Calculated properties

La2HfTiO7 (space group No. 46)
functional: r²SCAN
cell volume: 598.4 Å³
number of atoms in the cell: 44
volume per atom: 13.60 Å³

fcc Ir (space group Fm-3m)
functional: GGA-PBEsol
unit cell volume: 56.38 Å³
number of atoms in the cell: 4
volume per atom: 14.09 Å³

Ta9W4Os3S2 (space group No. 99)
functional: r2SCAN+rVV10
unit cell volume: 297.4 Å³
number of formula units Z: 1
volume per atom: 16.52 Å³

SrCa3S4 (space group Pm-3m)
functional: PET-OMAD-S (machine-learned potential)
cell volume: 188.0 Å³
number of atoms in the cell: 8